compound & space group & method & ρ_calc [g/cm³] & E_hull (compound itself excluded from the hull) [meV atom⁻¹] & E_coh [eV/atom] & density of states at the Fermi energy [per eV per atom] \\
\hline
Bi2PdCa & P4/nmm & r2SCAN+rVV10 & 9.10 & 23 & 3.54 & 0.43 \\